DFT results

With r2SCAN, we obtain for Tc2Al2GeSi (P4mm) a unit cell volume of 82.38 Å³ and a number of formula units Z of 1. Calculations on ordered ZnTe0.5Se0.5 (P-4m2) with AM05 yield a cell volume of 101.4 Å³ and a number of atoms in the cell of 4.